Calculated properties

Q: What does r2SCAN+rVV10 give for Rb2PaPuSe4 (space group P2/m)?
A: The absolute value of the spin moment μS at the Pa site (SOC included) is 1.15 μB, the absolute value of the spin moment μS at the Pu site (SOC included) is 4.89 μB and the net spin magnetic moment including spin–orbit interaction is 6.76 μB per formula unit.

Q: What does r2SCAN+rVV10 give for Na2PbPuSe4 (space group P2/m)?
A: The absolute value of the spin moment μS at the Pu site (SOC included) is 4.06 μB.

Q: What does r²SCAN give for AlCm3S6 (space group Cmc21)?
A: The magnitude of the Cm spin magnetic moment with spin-orbit coupling is 6.51 μB.

Task: estimate the r²SCAN result for Ni3Pt4Cu (space group Pmma).
Answer: absolute value of the spin moment μS at the Ni site (SOC included) 0.99 μB, absolute value of the spin moment μS at the Pt site (SOC included) 0.34 μB and net spin magnetic moment including spin–orbit interaction 4.16 μB per formula unit

Task: estimate the r2SCAN+rVV10 result for Sr3UPu2P6 (space group C2/m).
Answer: absolute value of the spin moment μS at the U site (SOC included) 1.37 μB and absolute value of the spin moment μS at the Pu site (SOC included) 4.20 μB

Q: What does r2SCAN+rVV10 give for Li2OsBr6 (space group P-31m)?
A: The absolute value of the spin moment μS at the Os site (SOC included) is 1.12 μB.

Q: What does r2SCAN+U give for Cs3Li2UCl9 (space group P-3m1)?
A: The absolute value of the spin moment μS at the U site (SOC included) is 1.77 μB and the net spin magnetic moment including spin–orbit interaction is 1.90 μB per formula unit.

Q: What does r²SCAN give for YNiPt2 (space group P4/mmm)?
A: The absolute value of the spin moment μS at the Ni site (SOC included) is 0.53 μB and the net spin magnetic moment including spin–orbit interaction is 0.53 μB per formula unit.

Q: What does r²SCAN give for Hf8Ti2FeSb5 (space group I422)?
A: The absolute value of the spin moment μS at the Fe site (SOC included) is 2.53 μB and the net spin magnetic moment including spin–orbit interaction is 2.20 μB per formula unit.

Q: What does r²SCAN give for Y3ScCSb2 (space group Immm)?
A: The absolute value of the spin moment μS at the Sc site (SOC included) is 0.19 μB and the net spin magnetic moment including spin–orbit interaction is 1.35 μB per formula unit.

Q: What does r²SCAN give for Sc2TaCo9 (space group R-3m)?
A: The absolute value of the spin moment μS at the Sc site (SOC included) is 0.36 μB, the absolute value of the spin moment μS at the Ta site (SOC included) is 0.43 μB and the net spin magnetic moment including spin–orbit interaction is 11.93 μB per formula unit.

Task: estimate the r2SCAN+U+rVV10 result for TlCuVCl5 (space group C2/c).
Answer: absolute value of the spin moment μS at the V site (SOC included) 1.89 μB and net spin magnetic moment including spin–orbit interaction 2.00 μB per formula unit